With rev-vdW-DF2, we obtain for monoclinic HfTa₂Se₆ (C2/m, monoclinic) a unit cell volume (Z = 2) of 408.4 Å³. Calculations on rhombohedral In₄GaP₂Sb₃ (R3m, rhombohedral) with HSE06 yield a unit cell volume (hexagonal axes) of 897.3 Å³ and a number of formula units Z of 3. With r2SCAN, we obtain for trigonal BaGa₂H₂ (P3̄m1, trigonal) a unit cell volume (Z = 1) of 87.50 Å³. Calculations on trigonal Li₂ZrP₂ (P3̄m1, trigonal) with r2SCAN yield a unit cell volume of 85.40 Å³ and a number of atoms in the cell of 5. Calculations on trigonal GaAl₂B₃Sb₆ (P3m1, trigonal) with r2SCAN yield a unit cell volume of 281.6 Å³, a number of formula units Z of 1 and a volume per atom of 23.47 Å³. With PET-OMat-S (machine-learned potential), we obtain for monoclinic TaNb₃B₃C (Cm, monoclinic) a unit cell volume of 180.8 Å³ and a number of atoms in the cell of 16. Calculations on rhombohedral Li₂Cd(CO₃)₂ (R3̄, rhombohedral) with r2SCAN+rVV10 yield a unit cell volume (hexagonal axes, Z = 3) of 331.7 Å³. With PBEsol, we obtain for orthorhombic Hf₂RuPdP₂ (Fdd2, orthorhombic) a unit cell volume of 829.0 Å³ and a number of atoms in the cell of 48. With r2SCAN+rVV10, we obtain for Hg2Cd3SeS4 (I-4m2) a unit cell volume of 518.0 Å³ and a number of atoms in the cell of 20. Calculations on 1T-titanium(IV) selenide (P3̄m1, trigonal) with r2SCAN+rVV10 yield a unit cell volume (3 atoms) of 66.25 Å³. Calculations on La2NCl (R-3m) with r2SCAN yield a unit cell volume (hexagonal axes) of 264.2 Å³, a number of formula units Z of 3 and a volume per atom of 22.02 Å³. Calculations on Ca2Pd3Sb4 (I4/mmm) with r2SCAN yield a unit cell volume (36 atoms) of 846.0 Å³. With MACE-MPA-0 (machine-learned potential), we obtain for trigonal Ba₂SrPb₂Nb₄O₁₅ (P3m1, trigonal) a unit cell volume (Z = 1) of 350.2 Å³. With rigid-ion Morse (force field), we obtain for tetragonal Ba₂TiSnO₆ (P4/mmm, tetragonal) a unit cell volume (10 atoms) of 134.2 Å³ and a volume per atom of 13.42 Å³. Calculations on tetragonal LiTlZnS₂ (I4̄m2, tetragonal) with r2SCAN yield a unit cell volume of 207.3 Å³ and a number of atoms in the cell of 10. Calculations on ThCo5 (P6/mmm) with r2SCAN yield a unit cell volume (Z = 1) of 84.78 Å³. Calculations on tetragonal SrPdZnGa₂ (I4̄m2, tetragonal) with r2SCAN+D3(BJ) yield a unit cell volume of 197.7 Å³ and a number of atoms in the cell of 10. Calculations on orthorhombic Mg₅NiPdO₈ (Immm, orthorhombic) with HSE06 yield a unit cell volume of 291.3 Å³ and a number of atoms in the cell of 30. With r2SCAN+rVV10, we obtain for monoclinic Tl₄BiF₇ (C2/m, monoclinic) a unit cell volume of 489.1 Å³ and a number of atoms in the cell of 24. With optB88-vdW, we obtain for orthorhombic AuLi₂ (Immm, orthorhombic) (remark: doubtful: it relaxed to a cell whose proportions differ from the given one's by over 8%) a unit cell volume (Z = 2) of 91.39 Å³ and a volume per atom of 15.23 Å³. Calculations on trigonal LaRhBiO₆ (P312, trigonal) with HSE06 yield a unit cell volume of 128.7 Å³ and a number of formula units Z of 1. With HSE06, we obtain for CrTiWN3 (P3m1) a unit cell volume of 54.98 Å³ and a number of formula units Z of 1. Calculations on wurtzite AlN (P63mc) with MS2 yield a unit cell volume of 41.89 Å³ and a number of formula units Z of 2. With PET-OMAD-S (machine-learned potential), we obtain for In2B3P5 (Imm2) a unit cell volume (20 atoms) of 319.9 Å³ and a volume per atom of 15.99 Å³. Calculations on monoclinic Mg₂ZnO₃ (C2/m, monoclinic) with PBE yield a unit cell volume of 235.0 Å³ and a number of atoms in the cell of 24. With r2SCAN, we obtain for orthorhombic Ca₂OSe (Pmmm, orthorhombic) a unit cell volume (12 atoms) of 242.2 Å³. With PET-OMat-S (machine-learned potential), we obtain for trigonal HgCdSe₂ (P3m1, trigonal) a unit cell volume (4 atoms) of 121.5 Å³. With PET-OMat-S (machine-learned potential), we obtain for orthorhombic W₂Mo₃ (Fmmm, orthorhombic) a unit cell volume of 319.0 Å³, a number of formula units Z of 4 and a volume per atom of 15.95 Å³. With r2SCAN, we obtain for tetragonal Sc₂TaNiOs₄B₂ (P4/mbm, tetragonal) a unit cell volume of 268.6 Å³ and a number of atoms in the cell of 20. Calculations on orthorhombic Nb₃Zr₂W₃ (Immm, orthorhombic) with HSE06 yield a unit cell volume of 288.7 Å³, a number of atoms in the cell of 16 and a volume per atom of 18.04 Å³. Calculations on cubic MgPtNiAl (F4̄3m, cubic) with PBEsol yield a unit cell volume (16 atoms) of 218.8 Å³. Calculations on hexagonal WMoSe₄ (P6̄m2, hexagonal) with GFN1-xTB (tight binding) yield a unit cell volume of 116.1 Å³ and a number of formula units Z of 1.